[PBEsol] hexagonal V4WC5 [P-6m2, hexagonal]: conventional cell volume = 93.04 Å³, number of formula units Z = 1, volume per atom = 9.304 Å³